Within r²SCAN, K3LiP2O7 (C222_1, no. 20) is found to have a refractive index for light polarized along the a axis of 1.530, an index of refraction for b-polarized light of 1.519 and an index of refraction for c-polarized light of 1.530.
InAlSnF6 (Cm, no. 8) was studied in r²SCAN, where its refractive index for light polarized at θ = 12° from z and φ = 180° from x equals 1.724, its index of refraction for b-polarized light equals 1.743 and its refractive index for light polarized at θ = 78° from z and φ = 0° from x equals 1.797.
Cd4BeS5 (I-4, no. 82) was studied in r²SCAN, where its ordinary refractive index equals 2.333 and its index of refraction for c-polarized light equals 2.341.
Ba2BiAlS5 (Cmc2_1, no. 36) was studied in r2SCAN and r2SCAN+rVV10, where its refractive index for light polarized along the a axis equals 2.528, its index of refraction for b-polarized light equals 2.382 and its index of refraction for c-polarized light equals 2.308.